Calculated properties

Task: estimate the PBEsol+DMFT result for Ru1 Ti2 [Fmmm, no. 69].
Answer: γel 8.334 mJ/(mol K²)

Q: What does PBEsol+DMFT give for the Fe6 Ge4 Mg1(10-11) surface [R-3m, no. 166] (d_slab = 4.2 Å)?
A: The γel is 217.5 mJ/(mol K²).

Q: What does PBEsol+DMFT give for Ti5Co4Pt [P4/mmm]?
A: The γel is 45.38 mJ/(mol K²).

Task: estimate the PBEsol+DMFT result for Cu1 Ni2 [P-3m1, no. 164].
Answer: γel 39.60 mJ/(mol K²)

Q: What does PBEsol+DMFT give for Ag2 Al4 Ti1 [R-3m, no. 166]?
A: The γel is 7.196 mJ/(mol K²).

Task: estimate the PBEsol+DMFT result for Cd1 Ni3 [I4/mmm, no. 139] (in the Ni3Zn lattice).
Answer: γel 28.636 mJ/(mol K²)

Task: estimate the PBEsol+DMFT result for Pd6AgAl2 [Fmmm].
Answer: γel 6.039 mJ/(mol K²)

Q: What does PBEsol+DMFT give for B2 NbRu [Pm-3m]?
A: The γel is 9.970 mJ/(mol K²).

Task: estimate the PBEsol+DMFT result for C1 Hf1 N1 Ti1 [I41md, no. 109] (in the HfZrCN lattice).
Answer: γel 3.844 mJ/(mol K²)

Task: estimate the PBEsol+DMFT result for Ba1 Co1 Mg2 [Cmcm, no. 63].
Answer: γel 14.360 mJ/(mol K²)

Task: estimate the PBEsol+DMFT result for YCoNi3Sn6 [Cm] (-1% biaxial strain in the (001) plane).
Answer: γel 19.39 mJ/(mol K²)

Q: What does PBEsol+DMFT give for Fe3 Si1 [P63/mmc, no. 194]?
A: The γel is 68.80 mJ/(mol K²).

Task: estimate the PBEsol+DMFT result for In1 Ti7 [Cmmm, no. 65] (at 3 gigapascals).
Answer: γel 33.064 mJ/(mol K²)

Task: estimate the PBEsol+DMFT result for Ge2 Nb2 W1 [P4/mbm, no. 127].
Answer: γel 7.650 mJ/(mol K²)

Task: estimate the PBEsol+DMFT result for C2 Co3 Cr2 Fe1 Ga2 [Fmmm, no. 69].
Answer: γel 87.35 mJ/(mol K²)

Task: estimate the PBEsol+DMFT result for Co2 Ni4 Pd1 Pt1 [P-4m2, no. 115].
Answer: γel 178.64 mJ/(mol K²)

Q: What does PBEsol+DMFT give for Ru1 Ta2 [I4/mmm, no. 139]?
A: The γel is 8.874 mJ/(mol K²).

Task: estimate the PBEsol+DMFT result for Co1 Pt5 [P4/mmm, no. 123].
Answer: γel 64.26 mJ/(mol K²)

Task: estimate the PBEsol+DMFT result for Ru2Co2Ni [P2/m].
Answer: γel 70.05 mJ/(mol K²)

Q: What does PBEsol+DMFT give for TaNb2VN4 [P3m1]?
A: The γel is 0.976 mJ/(mol K²).

Task: estimate the PBEsol+DMFT result for Ca2 Ge3 Ru4 Si1 Sr2 [I4mm, no. 107] (+1.6% biaxial strain parallel to (001)).
Answer: γel 10.16 mJ/(mol K²)

Q: What does PBEsol+DMFT give for Ag5 Ti3 [Amm2, no. 38]?
A: The γel is 70.360 mJ/(mol K²).

Task: estimate the PBEsol+DMFT result for Lu1 Ni1 Pt2 [P4/mmm, no. 123].
Answer: γel 18.512 mJ/(mol K²)

Task: estimate the PBEsol+DMFT result for Cu1 Ga2 Ti2 Zr1 [I4/mmm, no. 139].
Answer: γel 14.412 mJ/(mol K²)